formula, symmetry, system, theory, remark, result
Fe₂Mn₂Ni₃, "R3m, rhombohedral", at 10 GPa, PBEsol+DMFT, -, coefficient of the T-linear term in the electronic heat capacity 59.962 mJ/(mol K²)
O₁₀Si₃SrY₂, "P-1, triclinic", -, r2SCAN, -, constant-volume heat capacity at 50 K 40 J/(mol K); constant-volume heat capacity at 100 K 112 J/(mol K); constant-volume heat capacity at 200 K 214 J/(mol K); constant-volume heat capacity at 298 K 274 J/(mol K); constant-volume heat capacity at 600 K 352 J/(mol K); constant-volume heat capacity at 1000 K 381 J/(mol K)
amorphous Al71La15Ba14 oxynitride with 32% N, -, -, r2SCAN+rVV10, a learned potential made the glass, vibrational entropy at 300 K 2.12 k_B per atom; zero-point vibrational energy 79.0 meV/atom
Ag₃Cl₇Ir, "Cm, monoclinic", -, r2SCAN+rVV10, -, energy above hull (E_hull) 49 meV/atom; E_coh 3.04 eV per atom; N(E_F) 0.44 per eV per atom; unenhanced Sommerfeld coefficient γ 11.3 mJ/(mol K²); ρ_calc 5.02 g/cc; formation enthalpy with spin-orbit coupling -0.656 eV per atom
GaRu₃, "I4/mmm, tetragonal", -, PBEsol+DMFT, -, coefficient of the T-linear term in the electronic heat capacity 14.616 mJ/(mol K²)
CuV₃, "Cmmm, orthorhombic", -, PET-OMAD-S (machine-learned potential), -, lowest optical phonon frequency at Γ (imaginary shown as negative) 95.33 1/cm; isotropically averaged linear thermal expansion coefficient (TEC) at room temperature 10.32 ×10⁻⁶ K⁻¹; average Grüneisen parameter at room temperature 1.728; heat capacity C_p at room temperature 93.80 J/(mol K); third-law entropy at 298.15 K 115.76 J/(mol K)
Ga₄LaZn, "P6/mmm, hexagonal", -, r2SCAN, -, energy above hull (E_hull) 92 meV/atom; E_coh 3.19 eV per atom; N(E_F) 0.32 per eV per atom; unenhanced Sommerfeld coefficient γ 4.56 mJ/(mol K²); ρ_calc 6.80 g/cc
AuHgMg₂Sc₂Zn₂, "P-4m2, tetragonal", -, r2SCAN, -, energy above hull (E_hull) 5 meV/atom; E_coh 2.76 eV per atom; N(E_F) 0.29 per eV per atom; unenhanced Sommerfeld coefficient γ 5.52 mJ/(mol K²); ρ_calc 7.51 g/cc; formation enthalpy with spin-orbit coupling -0.505 eV per atom